Computed values

crystal	space group	system	observed	theory	result
Ba4O10Sn3	#139	p-type carriers	-	HSE06 + SOC	Seebeck coefficient at 300 K and a carrier concentration of 1e+18 cm⁻³ 766 μV K⁻¹; Seebeck coefficient at 300 K and a carrier concentration of 1e+19 cm⁻³ 568 μV K⁻¹; Seebeck coefficient at 300 K and a carrier concentration of 1e+20 cm⁻³ 369 μV K⁻¹; Seebeck coefficient at 300 K and a carrier concentration of 1e+21 cm⁻³ 170 μV K⁻¹
LaTa3O9	C2/m	Mg on La's site	-	DD-RSH-CAM	donor level (+/0) above E_v 1.44 eV; donor level (+/0) below E_c 3.49 eV; acceptor level (0/-) above E_v 1.85 eV; acceptor level (0/-) below E_c 3.08 eV
Cl5Cs2ISi	#107	-	-	DFT (r2SCAN)	hole conductivity effective mass (directional harmonic mean) 1.203 mₑ
DyMnO3	#62	-	-	r2SCAN+U	valence band edge splitting ΔE_v between spin channels 1.71 eV; energy of the other spin channel's band edge above the conduction band minimum 1.90 eV
SrCd2Br6·8H2O	P21212	-	-	r2SCAN+rVV10	electron m* (∥ a) 0.33 mₑ; electron effective mass along [010] 0.47 mₑ; m_e* along c 0.48 mₑ
Co5(TeO3)4Cl2	C2/c	-	-	r2SCAN+U+rVV10	modulus of the Co atomic spin moment with SO coupling 2.57 μB
Ta2Te3S	P-1	-	-	r2SCAN+rVV10	5d orbital population per Ta atom (occupied states) 4.0; DOS-weighted average of E − E_F over occupied Ta 5d states -2.69 eV; 5s orbital population per Te atom (occupied states) 1.8; DOS-weighted average of E − E_F over occupied Te 5s states -11.21 eV; 5p orbital population per Te atom (occupied states) 4.2; DOS-weighted average of E − E_F over occupied Te 5p states -2.81 eV
Ag7F12Zn	#148	-	-	hybrid DFT (HSE06)	magnitude of the largest Ag magnetic moment within atomic spheres 0.31 μB; magnitude of the largest F magnetic moment within atomic spheres 0.14 μB
BiF6Sc	#148	-	-	r2SCAN shifted to the HSE06 gap + SOC	photon energy hν at the 1 per micron onset of direct absorption 5.78 eV; calculated onset–gap separation (E_onset − E_gap) 0.07 eV; photon energy hν at the 10 per micron onset of direct absorption 5.87 eV; α_direct at λ = 589 nm 0.00 per μm; maximum theoretical PV efficiency for a 0.5-micrometer-thick absorber (direct absorption only) 0.0 %
CoF6FeNi	#102	-	-	hybrid DFT (HSE06)	calculated VBM–CBM gap 3.60 eV
51R-CSi(01-12)	#160	top layer half a layer of Si2C2, then CSi (out of Si3C3), Si4C4 (out of Si5C5), Si3C2 (out of Si3C3) and Si2C2, from the bulk band edges	CSi (4H, P63mc): surface electron affinity = 3.7 eV	DFT (r2SCAN)	E_vac − E_CBM 3.47 eV
Pr2Ni7	R-3m	-	-	DFT (r2SCAN)	mean atoms-in-molecules (AIM) charge on Pr 1.37 e; mean atoms-in-molecules (AIM) charge on Ni -0.39 e